Q: What does PBEsol give for Ga2PSb (I-42d)?
A: The theoretical electronic band gap is 0.79 eV.

Q: What does RPBE against the same mixture give for Al₃Fe (P4₂/mnm, tetragonal) (compare: mixture)?
A: The RPBE energy relative to the mixture of competing phases is -22 meV per atom.